With r2SCANh, we obtain for Ra5Nb2O10 in No. 36 a V/N of 18.1 Å³/atom.
Calculations on Pu2O3 in No. 164 with r²SCAN yield a Pu–O nearest-neighbor distance of 2.31 Å.